First-principles data

With r2SCAN and r2SCAN+rVV10, we obtain for Sr3Ca3As4P2 (space group No. 189) (remark: signs depend on the cell's orientation) a r11^el of -0.48 pm/V. Calculations on Ca2AgF6 (space group P-1) with HSE06 yield a largest sphere-integrated Ag moment magnitude of 0.64 Bohr magnetons. With r²SCAN, we obtain for Na2Cr2TaSe6 (space group C2/m) a Nv at room temperature of 1.3e+20 cm^-3, a spacing between the uppermost valence band and the next one of like spin of 0.80 eV and a depth of the opposite-spin valence-band top below the VBM of 0.88 eV. Calculations on CsGeBiI6 (space group No. 149) with AM05 (remark: doubtful: it includes the strain energy of another functional's geometry) yield an enthalpy of formation of -0.76 eV per atom. With r2SCAN+rVV10, we obtain for glassy 48.8Nb2O5–31.5TiO2–8.7Al2O3–11SiO2 (mol%) (remark: a learned potential made the glass; this method failed its lab check; its conductivities tend to be low) a thermal conductivity (Allen-Feldman, 300 K) of 0.878 W/mK and a 300 K thermal diffusivity of 0.396 mm²/s. Calculations on C8H10N4 (space group No. 14) with r2SCAN+rVV10 yield a mean Bader atomic volume of carbon of 9.2 Å^3, a mean Bader atomic volume of hydrogen of 4.0 Å^3 and a mean Bader atomic volume of nitrogen of 16.1 Å^3. Calculations on a Br vacancy (V_Br) in Nb3SBr7 (space group No. 156) (Wyckoff position 3d (0.5, 0.5, 0.23)) with r2SCAN+rVV10 with HSE06 band edges (remark: further charges may be stable) yield an unpaired-electron count n_unp at a net charge of +1 of 0.00 and an unpaired-electron count n_unp at a net charge of -1 of 2. With r²SCAN, we obtain for Y5InAl2 (space group No. 140) a number of interstitial electrons per formula unit of 0.03. Calculations on ReGaSi (space group No. 129) with r2SCAN shifted to the HSE06 gap + spin-orbit coupling yield a calculated offset of the absorption onset above the band gap of 0.44 eV, a photon energy at which the direct absorption coefficient reaches 10 μm⁻¹ of 2.07 eV, an α_dir(589 nm) of 10 per μm and an ideal solar conversion efficiency of a 0.5 micron thick PV cell without phonon-assisted absorption of 15.3 %. With r2SCAN+U, we obtain for NiAl2O4 (space group No. 8) a calculated band gap of the nonpolar reference structure of 3.30 eV. Calculations on KTl2InBr6 (space group No. 148) with r2SCAN+rVV10 yield an enthalpy of formation of -1.17 eV per atom. With r²SCAN, we obtain for Ag2ZnSiS4 (space group No. 31) an average high-frequency dielectric constant of 5.812 and a directionally averaged long-wavelength refractive index of 2.411.